Calculated properties

Calculations on BiPbKCl$_6$ (F$\bar{4}$3m) with r²SCAN+rVV10 yield a formation enthalpy of -1.44 eV/atom.

With HSE06, we obtain for CsYW2O8 (Pccm) a formation enthalpy of -2.57 eV/atom.

With PBEsol, we obtain for Ga$_3$Al$_5$B$_2$As$_{10}$ (R3m) (remark: doubtful: it includes the strain energy of another functional's geometry) a formation enthalpy of -0.05 eV/atom.

With r²SCAN, we obtain for PdEuO$_2$ (P4/mmm) a formation enthalpy of -1.95 eV/atom.

With PBEsol, we obtain for NbTaN$_2$ (P$\bar{6}$m2) a formation enthalpy of -1.33 eV/atom.

Calculations on SiO$_2$ (I4$_1$/amd) with PBEsol yield a formation enthalpy of -2.74 eV/atom. Experimentally, SiO2 (alpha, P3121) has a formation enthalpy of -910.94 kJ/mol (298 K).

Calculations on Al$_3$CdP$_3$Se (P3m1) with r²SCAN+rVV10 yield a formation enthalpy of -0.69 eV/atom.

Calculations on CaSb$_2$S$_4$ (R$\bar{3}$m) with optB86b-vdW yield a formation enthalpy of -0.83 eV/atom.

With r²SCAN, we obtain for MgCa$_3$Ge$_5$O$_{14}$ (P321) a formation enthalpy of -2.40 eV/atom.

With r²SCAN+rVV10, we obtain for PtFr$_6$S$_2$ (P$\bar{3}$m1) a formation enthalpy of -0.79 eV/atom.

With r²SCAN+rVV10, we obtain for SnAg$_2$Br$_2$F$_4$ (I4/mmm) a formation enthalpy of -1.61 eV/atom.

Calculations on YFeC (P42/mmc) with r²SCAN yield a formation enthalpy of -0.28 eV/atom.

Calculations on Fe$_2$YH$_6$ (P4/nmm) with r²SCAN yield a formation enthalpy of -0.17 eV/atom.

Calculations on TiBeLa$_2$O$_6$ (R$\bar{3}$) with HSE06 yield a formation enthalpy of -3.25 eV/atom.

With HSEsol, we obtain for Cu$_2$BaGeSe$_4$ (P3$_2$21) a formation enthalpy of -0.90 eV/atom.

Calculations on Ag2PdBr2Cl4 (Pnnm) with r²SCAN yield a formation enthalpy of -0.54 eV/atom.

With PBEsol, we obtain for A15 PtV$_3$ a formation enthalpy of -0.47 eV/atom.

Calculations on Al$_4$Sb$_2$O$_9$ (P$\bar{3}$) with r²SCAN yield a formation enthalpy of -2.67 eV/atom.

With r²SCAN+D4, we obtain for La$_2$O$_8$I$_2$ (Pca2$_1$) a formation enthalpy of -1.88 eV/atom.

With PBE, we obtain for ReB4 (P63/mmc) a formation enthalpy of -0.19 eV/atom.

Calculations on Pb3GeS4 (Pm-3m) with r²SCAN yield a formation enthalpy of -0.47 eV/atom.

With r²SCAN+rVV10, we obtain for PtTaSi (Pnma) a formation enthalpy of -0.76 eV/atom.

Calculations on LiCN (P6$_3$mc) with r²SCAN yield a formation enthalpy of -0.32 eV/atom. In the lab, LiCN (Pnma) shows a formation enthalpy of -121 kJ/mol.

Calculations on SnInF$_7$ (P$\bar{1}$) with r²SCAN+rVV10 yield a formation enthalpy of -2.74 eV/atom.